Calculated properties

When BaBeSiO₄ in Cm, monoclinic is calculated with r2SCAN, the mass density is 4.14 g/cm^3 and the cohesive energy (E_coh) is 6.31 eV/atom.
We ran r2SCAN on NaMgHg₂ in P4/mmm, tetragonal and found that its mass density is 8.24 g/cm^3, its energy relative to competing phases is 17 meV per atom, its cohesive energy (E_coh) is 1.16 eV/atom and its density of states at the Fermi level is 0.33 per eV per atom.